Simulation summary

In₆Al₄As₈SbP in #1 / PBEsol / volume of the unit cell 524.9 Å³ / number of formula units Z 1
SrPdCuAsSb in #129 / r2SCAN / volume of the unit cell (Z = 2) 210.6 Å³